DFT results

r2SCAN run on Cd4HgLi5 in P4/mmm, tetragonal finished: states at the Fermi level = 0.31 per eV per atom